Computed values

We ran DD-RSH-CAM on a substitutional antimony impurity at the germanium site (Sb_Ge) in chalcopyrite CdGeP2 and found that its E(+/0) - E_VBM is 1.57 eV, its E_CBM - E(+/0) is 0.13 eV, its E(0/-) - E_VBM is 1.60 eV and its E_CBM - E(0/-) is 0.11 eV. We ran r2SCAN+rVV10 with HSE06 band edges on a substitutional chlorine impurity at the sulfur site (Cl_S) in AsS (space group #60) (Wyckoff position 8d at (0.13, 0.12, 0.45)) (remark: further charges may be stable) and found that its E(+/-) - E_VBM is 0.90 eV and its E_CBM - E(+/-) is 0.31 eV.